Computed values

LiAlGeS4 [No. 82] | r²SCAN+rVV10 | density: 2.65 g/cm^3 | ΔE vs. competing phases: 12 meV atom⁻¹ | E_coh: 4.10 eV/atom